According to r²SCAN+U+rVV10, beta-manganese pyrovanadate has a unit-cell volume (Z = 2) of 276.1 Å³.
At the DFT-PBEsol level, MgScCuZn in P4_2/mmc shows a conventional cell volume of 134.2 Å³ and a number of formula units Z of 2.
At the r²SCAN+U level, CeZr2F11 in Ibam shows a cell volume (Z = 4) of 870.8 Å³ and a volume per atom of 15.55 Å³.
According to DFT-r2SCAN, MnNbF6 in P-1 has a volume of the conventional unit cell of 117.9 Å³, a number of atoms in the cell of 8 and a volume per atom of 14.74 Å³.
At the HSE06+D3 level, AlSbTe3 in R3m shows a cell volume (hexagonal axes, 15 atoms) of 463.8 Å³ and a volume per atom of 30.92 Å³.
At the DFT-PBEsol level, HfTi2Nb3C3N3 in Cm shows a cell volume V (24 atoms) of 254.5 Å³ and a volume per atom of 10.60 Å³.
At the DFT-r2SCAN level, LuZnAl in P6_3mc shows a cell volume V (6 atoms) of 115.6 Å³.
According to r²SCAN+U, Ac2NiFeO6 in R-3 has a volume of the unit cell (hexagonal axes, 30 atoms) of 369.0 Å³.